Calculated properties

* Bi2MnAlO6 (space group I4/m): MACE-MPA-0 (machine-learned potential) unit cell volume 233.3 Å³, number of atoms in the cell 20, volume per atom 11.66 Å³
* N4NiWZr (space group P2/c): DFT-r2SCAN unit cell volume 170.2 Å³, number of atoms in the cell 14
* Al2Ca3Ge3O12 garnet: DFT-r2SCAN volume of the conventional unit cell 1779 Å³, number of atoms in the cell 160
* Al3NiRh (space group Cmcm): MACE-MPA-0 (machine-learned potential) cell volume V (Z = 4) 267.3 Å³